Simulation summary

We ran MS-B86bl on TiFeIrZn [#216] and found that its cell volume V is 213.7 Å³ and its number of formula units Z is 4.

We ran MACE-MPA-0 (machine-learned potential) on Mg₃Hf₃Tl₂ [#38] and found that its cell volume V is 355.3 Å³ and its number of atoms in the cell is 16.

We ran DFT-r2SCAN on Li4ZnCl6 [Cc] and found that its cell volume V is 962.7 Å³ and its number of formula units Z is 4.

We ran DFT-r2SCAN on MgIn2Sc3Cu6 [Immm] and found that its cell volume V is 385.3 Å³ and its number of atoms in the cell is 24.